r2SCAN+D4+SOC gives In5As4Sb in No. 160 a conventional cell volume (hexagonal axes) of 884.4 Å³ and a number of formula units Z of 3. PBE+D3(BJ) gives NbSeTe in No. 186 a conventional cell volume (Z = 2) of 139.9 Å³. r2SCAN+rVV10 gives Cd4SeS3 in No. 215 a conventional cell volume of 206.6 Å³, a number of formula units Z of 1 and a volume per atom of 25.82 Å³. PBEsol gives MnCdCu4Si2Se8 in No. 6 a conventional cell volume of 344.5 Å³ and a number of atoms in the cell of 16. r2SCAN predicts that Pt2Au3Al10 in No. 71 has a conventional cell volume of 532.5 Å³ and a number of formula units Z of 2. MACE-MPA-0 (machine-learned potential) gives KCaBiI6 in P312 a conventional cell volume of 442.6 Å³ and a number of atoms in the cell of 9. PBEsol gives fluorite-type strontium fluoride a conventional cell volume (12 atoms) of 190.9 Å³ and a volume per atom of 15.91 Å³. r2SCAN+rVV10 predicts that Sc2GeSe in No. 166 has a conventional cell volume (hexagonal axes) of 248.3 Å³, a number of formula units Z of 3 and a volume per atom of 20.69 Å³. PBE gives PrNiGe3 in No. 65 a conventional cell volume of 385.4 Å³ and a number of formula units Z of 4. r2SCAN gives gallium nitride in No. 136 a conventional cell volume (8 atoms) of 95.68 Å³ and a volume per atom of 11.96 Å³. r2SCAN predicts that CdPa2NpO8 in No. 119 has a conventional cell volume (24 atoms) of 313.0 Å³. rVV10 gives HfZr2S2Se2Te2 in No. 5 a conventional cell volume (Z = 2) of 496.0 Å³ and a volume per atom of 27.55 Å³. r2SCAN gives RbZn3GaS5 in No. 17 a conventional cell volume (Z = 2) of 432.6 Å³. r2SCAN predicts that Na3MgIn4 in No. 123 has a conventional cell volume of 202.3 Å³, a number of atoms in the cell of 8 and a volume per atom of 25.29 Å³. r2SCAN predicts that Sc4TaN5 in No. 87 has a conventional cell volume of 221.0 Å³ and a number of formula units Z of 2. B3LYP predicts that zincospiroffite (Zn2Te3O8) (remark: it relaxed far from the starting structure) has a conventional cell volume of 869.4 Å³, a number of formula units Z of 4 and a volume per atom of 16.72 Å³. r2SCAN predicts that alpha-NiS in P63/mmc has a conventional cell volume (4 atoms) of 52.65 Å³. HSE06 gives fergusonite YNbO4 in C2/c a conventional cell volume (24 atoms) of 293.5 Å³. r2SCAN gives ordered Sc0.75In0.125Al0.125N in No. 160 a conventional cell volume (hexagonal axes) of 535.1 Å³ and a number of atoms in the cell of 48. vdW-DF3-opt1 predicts that PtAg in No. 70 has a conventional cell volume of 255.4 Å³ and a number of atoms in the cell of 16. EAM (force field) gives AuAg2 in No. 164 a conventional cell volume (Z = 1) of 50.66 Å³ and a volume per atom of 16.89 Å³. PBEsol gives ordered BaGa1.5Al0.5 in No. 8 a conventional cell volume (12 atoms) of 316.4 Å³. r2SCAN gives In4ScAlAs5N in No. 156 a conventional cell volume (12 atoms) of 302.1 Å³. PBEsol predicts that HfNb5N6 in No. 187 has a conventional cell volume (Z = 1) of 126.4 Å³ and a volume per atom of 10.54 Å³.